First-principles data

Compound & Symmetry & System & Method & Remark & Result \\
\hline
Tl2Y2TiS6 & C2/m & - & r2SCAN+rVV10 & - & electron density-of-states effective mass 5.8 m₀; N$_{c}$ at 300 K 3.5e+20 cm^-3; energy offset of the second conduction band from the first 0.02 eV; hole effective mass m$_{p}$* 0.45 m₀; density-of-states mass m$_{d}$* for holes 0.58 m₀; effective density of states in the valence band at 300 K 1.1e+19 cm^-3 \\
RuAuCd2In2 & P4/mmm & - & r2SCAN+SOC & doubtful: it includes the strain energy of another functional's geometry & ΔH$_{f}$ -0.01 eV atom⁻¹ \\
NaUI$_{6}$ & C2 & - & r2SCAN+U & - & net spin moment 0.00 Bohr magnetons per atom \\
CaBe$_{3}$O$_{4}$ & Ama2 & - & DFT-HSE06 & - & calculated minimum direct band gap 5.91 eV; mass per unit volume 2.83 g/cc; ΔE vs. competing phases 55 meV atom⁻¹ \\
Sc$_{2}$WO$_{6}$ & P321 & at 300 K & DFT-r2SCAN & - & 50% quantile of the κ$_{L}$-weighted phonon frequency distribution for a 100 nm grain size 59 cm-1; 90% quantile of the κ$_{L}$-weighted phonon frequency distribution for a 100 nm grain size 224 cm-1 \\
Sc$_{2}$GaSi & P2$_{1}$/m & - & DFT-r2SCAN & - & stiffness matrix element C$_{44}$ 93.6 GPa; stiffness matrix element C$_{55}$ 63.5 GPa; stiffness matrix element C$_{66}$ 58.5 GPa; stiffness matrix element C$_{15}$ -17.0 GPa; stiffness matrix element C$_{25}$ 9.4 GPa; stiffness matrix element C$_{35}$ -1.8 GPa \\
KSrSb & P6$_{3}$/mmc & (10$\bar{1}$0) surface, 20.0 Å film & r2SCAN+D3(BJ)-ATM+SOC & - & work function φ 3.61 eV \\
Ir$_{3}$PtCu & R3m & at 2.5 GPa & DFT-PBEsol & - & N(E) within ~0.2 eV of E$_{F}$ 1.124 states/eV per atom \\
CdI2-type NiO$_{2}$ & - & +4.5% shear strain between [11-20] and [0001] & rVV10 & doubtful: it relaxed to a cell whose proportions differ from the given one's by over 8% & strain energy 0.754 meV atom⁻¹; τ$_{shear}$ 0.533 GPa \\
Na$_{2}$ScCl$_{5}$ & Cmcm & - & r2SCAN+rVV10 & - & m$_{e}$* 3.80 m₀ \\
Na2BeSiSe4 & I-4 & - & DFT-r2SCAN & - & energy separation between the two highest valence bands 0.49 eV \\
CuAu$_{2}$Zn$_{6}$ & C2/m & - & DFT-r2SCAN & - & unscreened plasma energy of the conduction electrons 7.93 eV; minimum unscreened plasma energy over polarizations 7.30 eV; lowest plasmon frequency 11.51 eV; plasmonic figure of merit −ε′/ε″ at 633 nm 1.1; opaque-surface solar absorptance α$_{sol}$ 20 %; visible light transmission (VLT) through a 10 nm film 20 % \\
In$_{2}$Ge$_{2}$ScGaTe$_{6}$ & C2 & - & PET-MAD-S 1.6 (machine-learned potential) & - & ΔH$_{f}$ -0.44 eV atom⁻¹ \\
BN & F-43m & -1% uniaxial strain along [001] & DFT-r2SCAN & - & strain energy 1.401 meV atom⁻¹; uniaxial tensile stress (negative in compression) -7.610 GPa \\
YVO$_{4}$ (100) covered by Au (001) & - & - & r2SCAN+rVV10 & this method failed a lab check: a work of adhesion's change between two substrates & separation work 0.61 J/m²; W$_{adh}$ (upper limit 2 × metal surface energy) 0.61 J/m²; contact angle 124 ° \\
amorphous HfSiO4 & - & Nb on Si's site, mean over sites & DFT-HSE06 & this method missed its lab check; a learned potential made the glass; only 3 of 6 sites gave a value; often inside a band & vertical defect level above E$_{v}$, charge state 0 to -1 6.20 eV; E$_{c}$ − E$_{vert}$(0→-1) -0.26 eV \\